{"formula": "LiCrS2", "sg": "C2/m", "case": "at 3 GPa", "xc": "AM05", "magnetic moment [μB/atom]": 0.00}
{"formula": "Cu7V6O19", "sg": "P-1", "xc": "r2SCAN+U", "electrons per atom (filled shells, Cu 3d)": 9.6, "band centre from the valence band top (filled shells, Cu 3d) [eV]": -1.52, "electrons per atom (filled shells, V 3d)": 2.9, "band centre from the valence band top (filled shells, V 3d) [eV]": -4.41, "electrons per atom (filled shells, O 2p)": 4.9, "band centre from the valence band top (filled shells, O 2p) [eV]": -4.26}
{"formula": "Mg3MoN4", "sg": "Pmn2_1", "case": "Dy substitutional on Mg, site 2a at 0 0.16 0", "xc": "r2SCAN with HSE06 band edges", "remark": "further charges may be stable", "zero phonon line (hole capture at charge 0) [eV]": 3.14, "relaxation energy (hole capture at charge 0) [eV]": 0.67, "mean phonon energy (hole capture at charge 0) [meV]": 83, "lower bound on the Huang Rhys factor (hole capture at charge 0)": 8.1, "classical barrier to nonradiative capture (hole capture at charge 0) [eV]": 2.28, "emission peak if radiative (hole capture at charge 0) [eV]": 2.47}
{"formula": "CsCuVCl6", "sg": "C2", "xc": "r2SCAN+U+rVV10", "Curie temperature [K]": 13, "mean field temperature [K]": 84, "Curie Weiss temperature [K]": -63, "magnon bandwidth [meV]": 43}
{"formula": "VCuAu", "sg": "P4/nmm", "xc": "r2SCAN+SOC", "magnetic anisotropy constant [MJ/m³]": 0.086, "magnetic anisotropy energy [meV per magnetic atom]": 0.023}
{"formula": "Y3PdCu", "sg": "R3", "case": "H interstitial", "xc": "revTPSS", "remark": "in a cell of 15 atoms", "binding energy of one added H atom [eV]": 1.13, "volume that one added H atom takes up [Å³]": -0.1}
{"formula": "AuAlS2", "sg": "R-3m", "case": "at 600 K", "xc": "DFT (r2SCAN)", "median free path (heat carriers) [nm]": 20, "median speed (heat carriers) [km/s]": 3.4, "median lifetime (heat carriers) [ps]": 5.9}
{"formula": "CrMnP2", "sg": "Pmn2_1", "xc": "DFT (r2SCAN)", "states at the Fermi level [per eV per atom]": 0.25}
{"formula": "Mg4IrAg2", "sg": "R-3m", "xc": "DFT (r2SCAN)", "states at the Fermi level per eV per atom of its element (Ir 5d)": 0.47, "states at the Fermi level per eV per atom of its element (Ag 4d)": 0.023}
{"formula": "KInS2", "sg": "C2/c", "xc": "r2SCAN+rVV10", "nearest neighbours (In–S) [Å]": 2.45, "nearest neighbours (K–S) [Å]": 3.15}
{"formula": "Fe15Co", "sg": "Pm-3m", "xc": "DFT (r2SCAN)", "plasma frequency [eV]": 6.24, "rms Fermi velocity [×10⁵ m/s]": 4.91, "resistivity times mean free path [×10⁻¹⁶ Ω m²]": 8.18, "spin polarisation of current [%]": 50}
{"formula": "V3CrCo12", "sg": "P4/mmm", "xc": "DFT (r2SCAN)", "magnetisation [T]": 0.43, "spin polarisation at Fermi level [%]": -93}